First-principles data

We ran r2SCAN+rVV10 on CdCs4As14 [P21/c] and found that its conventional cell volume is 2547 Å³ and its number of formula units Z is 4.

We ran PBE on CaZn2As2 [P-3m1] and found that its conventional cell volume (5 atoms) is 107.1 Å³.

We ran PET-OMat-S+D3(BJ) (machine-learned potential) on GaInN2 [P-4m2] and found that its conventional cell volume is 54.07 Å³, its number of formula units Z is 1 and its volume per atom is 13.52 Å³.

We ran r2SCAN+rVV10 on Cm3O3(BO3) [C2/m] and found that its conventional cell volume is 553.2 Å³ and its number of atoms in the cell is 40.

We ran r2SCAN+rVV10 on BiCdI2 [P-3m1] and found that its conventional cell volume is 295.0 Å³ and its number of formula units Z is 2.

When rock-salt ZrSe [Fm-3m] is calculated with PBEsol, the conventional cell volume (Z = 4) is 158.9 Å³.

When Ti2Ag [I4/mmm] is calculated with PET-OMat-S (machine-learned potential), the conventional cell volume is 103.9 Å³, the number of formula units Z is 2 and the volume per atom is 17.31 Å³.

We ran PBE on L10 iron palladium [P4/mmm] and found that its conventional cell volume (2 atoms) is 28.01 Å³.

When Zn3Hf [I4/mmm] is calculated with PET-OMAD-S (machine-learned potential), the conventional cell volume (8 atoms) is 124.5 Å³.

When Zn4Au2Sc3 [C2/m] is calculated with r2SCAN, the conventional cell volume (Z = 2) is 316.3 Å³.

We ran r2SCAN+U on Sc2FeCuO5 [P63/mmc] and found that its conventional cell volume (18 atoms) is 216.4 Å³ and its volume per atom is 12.02 Å³.

We ran PET-OMAD-S (machine-learned potential) on Re2AuNaO8 [I-4] and found that its conventional cell volume is 329.4 Å³ and its number of formula units Z is 2.

When Ni4ZrSc2Si4 [Immm] is calculated with r2SCAN, the conventional cell volume is 308.7 Å³ and the number of atoms in the cell is 22.

We ran PBEsol on Cs3Ag3Sb2 [R-3m] and found that its conventional cell volume (hexagonal axes, 24 atoms) is 854.8 Å³.

We ran r2SCAN+D3 on calomel (mercurous chloride) and found that its conventional cell volume is 217.7 Å³ and its number of atoms in the cell is 8.

We ran SCAN on TiGa [P4/nmm] and found that its conventional cell volume (4 atoms) is 64.23 Å³.

We ran r2SCAN+U on PuCeI4 [Imma] and found that its conventional cell volume is 1037 Å³ and its number of formula units Z is 4.

When bct silicon [I4/mmm] is calculated with r2SCAN+rVV10, the conventional cell volume (8 atoms) is 169.0 Å³.

We ran r2SCAN on Sr9CaSi6 [I4/m] and found that its conventional cell volume (32 atoms) is 1020 Å³ and its volume per atom is 31.87 Å³.

We ran r2SCAN+rVV10 on Sc3CNCl2 [P2/m] and found that its conventional cell volume is 222.5 Å³, its number of atoms in the cell is 14 and its volume per atom is 15.89 Å³.

We ran CHGNet 0.3.0 (machine-learned potential) on Fe2OF3 [Cmcm] (remark: not the ground state) and found that its conventional cell volume is 292.6 Å³, its number of atoms in the cell is 24 and its volume per atom is 12.19 Å³.

We ran r2SCANh on Cd7Mg8BaO16 [P-1] and found that its conventional cell volume is 369.3 Å³, its number of atoms in the cell is 32 and its volume per atom is 11.54 Å³.

We ran HSE06+D3 on Mo2WTe6 [R3m] and found that its conventional cell volume (hexagonal axes) is 620.2 Å³ and its number of formula units Z is 3.

We ran revTPSS on GaInSTe [C2] and found that its conventional cell volume (16 atoms) is 424.2 Å³.